DFT results

## K6Co2O5 (space group P42/mnm)
r²SCAN+U and HSE06 results
electronic contribution to the dielectric constant: 2.91
refr. index: 1.71
optical birefringence: 0.033
reflectivity below the band gap: 0.068
clamped-ion polarisability: 23.7 Å³ per formula unit
highest LO frequency of the IR-active modes: 684 cm-1

## (0001) CuPd3 surface (space group P63/mmc), film thickness 6.7 Å
DFT-LDA results
computed electronic band gap: 0.00 eV

## CsKMgSe2 (space group I-4m2)
DFT (PBEsol) results
remark: without LO-TO splitting
highest optical phonon frequency at Γ: 252 cm-1

## AgIn5Se4S4 (space group P-42m)
r²SCAN+rVV10 results
average on-site IFC (Ag): 52 N/m
average on-site IFC (In): 149 N/m
average on-site IFC (Se): 123 N/m
average on-site IFC (S): 121 N/m

## BiCdCl6Cs (space group P312)
r²SCAN+rVV10 results
electron mass m* in the basal (ab) plane: 1.4 m_e
electron effective mass along c: 2.2 m_e

## Mg2Ga2S2Se3 (space group P-3m1)
r²SCAN+D3(BJ) results
directional harmonic mean hole mass ⟨1/m_h*⟩⁻¹: 0.567 m_e

## Ba3S7Sn2 (space group P21/c)
r²SCAN+rVV10 shifted to the HSE06 gap results
zero-frequency electronic refractive index: 2.24
electronic contribution to the dielectric constant: 5.03
index of refraction n for 589 nm light: 2.35
static electronic birefringence: 0.043
589 nm birefringence: 0.048
Abbe's number: 15

## HgZn3Se2Te2 (space group P3m1), +3% uniaxial strain along [11-20], other dimensions held
r2SCAN meta-GGA results
mean nearest-neighbour (NN) spacing: 2.579 Å
shortest Te–neighbor distance in the first coordination shell: 2.634 Å
longest Te bond length in the first coordination shell: 2.785 Å

## F6Li2MgTl2 (space group R-3m)
r2SCAN meta-GGA results
r2SCAN band gap without spin-orbit coupling: 4.85 eV

## (100) C3N6Sm2 surface (space group C2/m), N-terminated, with C beneath
r2SCAN meta-GGA results
outward relaxation of surface N atoms relative to the slab center: -0.11 Å

## MoRhTaW (space group P4mm)
HSEsol results
DOS within ~0.2 eV of E_F: 0.699 states/eV per atom
⟨v_F⟩: 4.216 10⁵ m/s

## AgAu6Sn (space group Amm2)
r2SCAN meta-GGA results
product of resistivity and electron mean free path along the least favourable axis: 13.0 ×10⁻¹⁶ Ω m²